DFT results

NaAgIn2Se4 in P2/c
functional: AMSET without the carriers' screening of phonons (r2SCAN's bands fitted to HSE06's, with spin-orbit coupling)
share of polar phonons in the pure crystal's scattering of holes at 600 K: 95 %
ratio of the best axis's peak power factor with holes at 600 K by AMSET to the worst axis's at that doping: 1.7
peak power factor with holes at 600 K by AMSET along the best axis: 20.1 μW/(cm K²)
conductivity with 10¹⁹ holes per cm³ at 600 K by AMSET: 16 S/cm
mobility with 10¹⁹ holes per cm³ at 600 K by AMSET: 10 cm²/(V s)